| Formula | Symmetry | Theory | Highest piezoelectric coupling k² for thickness-longitudinal vibration [%] | Maximum longitudinal piezoelectric strain coefficient [pC/N] | Highest longitudinal piezoelectric stress constant [C m⁻²] | Highest e31,f of a substrate-clamped film [C m⁻²] | Highest longitudinal piezoelectric g constant [mV m/N] | Highest thin-film figure of merit for energy harvesting (e31,f²/ε) [GPa] |
|---|---|---|---|---|---|---|---|---|
| Nb6HfBaK3Rb3O21 | P1 | DFT (r2SCAN) | 50.8 | 193.5 | 8.95 | 13.41 | 114.9 | 110.4 |
| Ag3PSe4 | Pmn2_1 | DFT (r2SCAN) | 2.1 | 10.4 | 0.37 | 0.39 | 94.6 | 1.4 |